Simulation summary

formula  symmetry  case  functional  electronic density of states near the Fermi level (within about 0.4 eV) [states/eV per atom]
Al5Ni2La  Immm, No. 71  Zn_Ni, 1/8 substitution  vdW-DF3-opt2  0.342